Formula	Symmetry	Case	Functional	Remark	Result	experimental value
C15H11BrF3NO2S	P21	-	HSE	-	theoretical band gap E_g 4.66 eV	-
Cu7Si	Fm-3m	-	r²SCAN	-	centroid of the Cu-projected phonon DOS 167 cm^-1; centroid of the Si-projected phonon DOS 245 cm^-1	-
Cu2Ba2SeSF2	P4mm	-	r²SCAN	-	K_0 63 GPa	-
V3Ta3N4	P4mm	-	r²SCAN	-	density of electronic states g(E) within roughly 0.2 eV on either side of the Fermi level 0.411 states/eV per atom	-
C10H6AgNO2	P-1	-	r²SCAN+rVV10	-	effective mass m_n* for electrons 19° away from [11−1] 2.4 m_e; effective mass m_n* for electrons 17° away from [1−11] 5.1 m_e; effective mass m_n* for electrons 19° away from [111] 7.5 m_e	-
monoclinic MnSb2S4	C2/m	at 300 K	r²SCAN+rVV10	-	κ_ph 2.0 W/(m·K); isotopically pure κ_ph 2.0 W/(m·K); κ_ph with boundary scattering for 100 nm grains 1.6 W/(m·K); lattice thermal diffusivity 1.2 mm²/s; ρc_v 1.65 MJ/(m³ K); heat-capacity-weighted anharmonic linewidth (% of frequency) 4.5	-
BaGaNbO5	C2/c	-	HSE	-	theoretical band gap E_g 4.44 eV	-
melt-quenched amorphous Al0.6Y0.4O1.5	-	-	r²SCAN+rVV10	a learned potential made the glass	average BEC of Al 2.71 e; average BEC of O -2.05 e; average BEC of Y 3.63 e	-
NbScGe	I4/mmm	-	r²SCAN	-	volume 18.9 A^3/atom	-
MgHgO2	R-3m	at 8 GPa	G0W0+BSE	doubtful: the reference from which the result counts may be unsound	binding energy E_b of the lowest-energy direct exciton 0.402 eV	-
Mg2K3AsO6	C2/m	-	r²SCAN shifted to the HSE06 gap	-	optical absorption edge at 1 μm⁻¹ (direct transitions only) 5.15 eV; theoretical onset energy in excess of the band gap E_g 0.28 eV; optical absorption edge at 10 μm⁻¹ (direct transitions only) 5.69 eV; coefficient of direct absorption for 589 nm light 0.00 per μm; ideal solar cell efficiency for a 0.5 μm thick absorber with direct absorption only 0.0 %	-
Cr4Hf2Ge5	Ibam	-	r²SCAN	-	total DOS at the Fermi energy calculated with SOC 0.56 per eV per atom	-
CaSiTeO6	P312	hole transport	HSE06+SOC	The holes are so heavy that they may hop rather than move in bands, which the calculation assumes	highest power factor normalised by the relaxation time at room temperature 21 ×10¹⁰ W/(m K² s); highest power factor normalised by the relaxation time at 600 K 25 ×10¹⁰ W/(m K² s); highest power factor normalised by the relaxation time at 900 K 24 ×10¹⁰ W/(m K² s)	-
Bi4Te5Se	C2/m	-	r²SCAN+SOC	The undoped crystal's own electrons and holes change the coefficient by 10 μV/K or more up to 10²¹ per cm³ at 300 K, up to 10²¹ at 600 K and up to 10²¹ at 900 K, and the second set's often at heavier doping and lower temperature too. Those values, of which some even have their sign reversed, hang on the overlap, and on giving electrons and holes the same relaxation time. r2SCAN can close a real gap. HSE06 gives these bands no gap	conductivity-to-relaxation-time ratio (undoped, most conductive direction, 300 K) 48 ×10¹⁸ per Ω m s; conductivity-to-relaxation-time ratio (undoped, most conductive direction, 600 K) 54 ×10¹⁸ per Ω m s; conductivity-to-relaxation-time ratio (undoped, most conductive direction, 900 K) 62 ×10¹⁸ per Ω m s; intrinsic conductivity per relaxation time σ/τ at room temperature along the second most conductive axis 33 ×10¹⁸ per Ω m s; intrinsic conductivity per relaxation time σ/τ at 600 K along the second most conductive axis 42 ×10¹⁸ per Ω m s; intrinsic conductivity per relaxation time σ/τ at 900 K along the second most conductive axis 53 ×10¹⁸ per Ω m s	-
InY3N2	P63/mmc	Y_{i}^0 center, 36-atom supercell, referenced to the pure elements	HSE	doubtful: it includes the strain energy of another functional's geometry	formation enthalpy 1.43 eV	-
C20H12Cl2N2Pd	P-1	-	r²SCAN+rVV10	-	convex hull distance ΔE_hull 333 meV per atom; cohesive energy per atom 5.31 eV/atom; density 1.80 g cm⁻³	-
ordered CdSi0.5Ge0.5P1.5As0.5	P1	-	M11-L	-	hole conductivity effective mass (directional harmonic mean) 0.246 m_e	-
ordered In1.5Al0.5F3	Fmmm	-	r²SCAN shifted to the HSE06 gap	-	long-wavelength refractive index 2.21; high-frequency dielectric constant 4.87; optical constant n at 589 nm 2.76; zero-frequency electronic birefringence Δn(0) 0.633; double refraction for 589 nm light 1.659; optical absorption edge at 1 μm⁻¹ (direct transitions only) 1.85 eV	-
orthorhombic yttrium indium oxide	-	hole transport	HSE06+SOC	-	S (900 K, doping 1e+18 cm⁻³) 742 μV/K; S (900 K, doping 1e+19 cm⁻³) 544 μV/K; S (900 K, doping 1e+20 cm⁻³) 349 μV/K; S (900 K, doping 1e+21 cm⁻³) 178 μV/K	-
ZnS (zinc sulfide)	P3m1	-	HSE	-	high-frequency dielectric constant 5.13; refraction index 2.26; optical birefringence 0.010; optical reflectivity at photon energies below E_g 0.150; electronic polarisability 5.42 Å³ per formula unit	ZnS (phase not stated): refractive index = 2.356 (298 K); ZnS (wurtzite, P63mc): size of the birefringence = 0.004 (single crystal, at 1400 nm); ZnS (zincblende, F-43m): electronic permittivity = 5.07
Co3O2F4	P21/c	-	HSE	-	theoretical band gap E_g 2.51 eV	-
Ga3AgAs2Se2	P-4m2	C_{As} center	HSE	-	acceptor ionization energy (-1/0) 0.05 eV; trap depth E_c − E_t (-1/0) 0.89 eV	-
Heusler Co2MnGe	-	(001)-plane biaxial strain: -4.5%	PBEsol+DMFT	-	largest screened d-shell local moment in the paramagnetic phase 3.216 μB; largest instantaneous d-shell magnetic moment 3.432 μB	-
4H-silicon carbide	-	Be_{Si}–S_{C} center	HSE	-	trap level E_t − E_v (0/+1) 0.01 eV; donor ionization energy (0/+1) 3.13 eV	-